{"formula": "CrLiSe2", "sg": "I41/amd", "xc": "r2SCAN+rVV10", "volume of the conventional unit cell [Å³]": 291.2, "number of atoms in the cell": 16}
{"formula": "PbCdSeTe", "sg": "P3m1", "xc": "PET-OMAD-S (machine-learned potential)", "unit-cell volume [Å³]": 141.8, "number of formula units Z": 1}
{"formula": "coesite (SiO2)", "sg": "C2/c", "xc": "Vashishta (force field)", "volume of the conventional unit cell [Å³]": 566.3, "number of formula units Z": 16}
{"formula": "ScZrAuZn", "sg": "P4mm", "xc": "r2SCAN+D3(BJ)", "cell volume V (Z = 1) [Å³]": 74.36}
{"formula": "Al6Cu6Li", "sg": "Immm", "xc": "DFT (r2SCAN)", "cell volume V [Å³]": 357.8, "number of formula units Z": 2}
{"formula": "zircon-type VLuO4", "sg": "I41/amd", "xc": "revPBE+D3", "volume of the conventional unit cell [Å³]": 310.1, "number of formula units Z": 4}
{"formula": "MgSe", "sg": "P42/mnm", "xc": "DFT (r2SCAN)", "unit cell volume [Å³]": 218.3, "number of formula units Z": 4}
{"formula": "Cd2Sr2As3", "sg": "C2/m", "xc": "SevenNet-l3i5 (machine-learned potential)", "unit cell volume (28 atoms) [Å³]": 758.3, "volume per atom [Å³]": 27.08}
{"formula": "Bi3Ca3As2PS3", "sg": "Cm", "xc": "hybrid DFT (HSE06)", "cell volume (Z = 2) [Å³]": 610.5, "volume per atom [Å³]": 25.44}
{"formula": "Al3AgZr2", "sg": "R-3m", "xc": "DFT (r2SCAN)", "unit cell volume (hexagonal axes, 18 atoms) [Å³]": 322.0}
{"formula": "Tc4ScGe2", "sg": "P42/mnm", "xc": "DFT (r2SCAN)", "volume of the conventional unit cell [Å³]": 220.6, "number of formula units Z": 2}
{"formula": "Sc5Zr3Mg6", "sg": "Amm2", "xc": "SOGGA11", "unit cell volume (28 atoms) [Å³]": 693.7, "volume per atom [Å³]": 24.78}
{"formula": "CoNaF4", "sg": "Cmmm", "xc": "DFT-PBEsol", "unit cell volume (12 atoms) [Å³]": 153.6}
{"formula": "Nb5S4", "sg": "I4/m", "xc": "DFT (r2SCAN)", "unit cell volume [Å³]": 311.2, "number of atoms in the cell": 18}
{"formula": "InSc3YN5", "sg": "Imm2", "xc": "DFT-PBEsol", "unit cell volume [Å³]": 242.2, "number of atoms in the cell": 20}
{"formula": "L21 InCu2Y", "xc": "DFT (LDA)", "unit-cell volume [Å³]": 268.3, "number of atoms in the cell": 16}
{"formula": "Ba3P2O2Se6", "sg": "P-3m1", "xc": "DFT (r2SCAN)", "volume of the conventional unit cell (Z = 1) [Å³]": 366.1}
{"formula": "AgSc5SeS7", "sg": "R3m", "xc": "hybrid DFT (HSE06)", "unit-cell volume (hexagonal axes, 42 atoms) [Å³]": 945.7}
{"formula": "vacancy-ordered double perovskite Rb2SnCl6", "sg": "Fm-3m", "xc": "DFT (r2SCAN)", "conventional cell volume [Å³]": 1055, "number of formula units Z": 4}
{"formula": "Ni3MgSc2", "sg": "P4/mmm", "xc": "DFT (r2SCAN)", "cell volume V [Å³]": 90.18, "number of atoms in the cell": 6}
{"formula": "NiMnYP2", "sg": "I-4m2", "xc": "SCAN+rVV10", "cell volume [Å³]": 138.0, "number of formula units Z": 2}
{"formula": "Cu2Zr2Si2AsP", "sg": "P4mm", "xc": "AM05", "unit cell volume [Å³]": 121.6, "number of formula units Z": 1}
{"formula": "ordered W0.5Mo0.5Si2", "sg": "Cmme", "xc": "DFT (r2SCAN)", "unit cell volume (24 atoms) [Å³]": 321.8}
{"formula": "CuP2", "sg": "P21/c", "xc": "DFT (r2SCAN)", "volume of the unit cell [Å³]": 191.5, "number of formula units Z": 4, "volume per atom [Å³]": 15.96}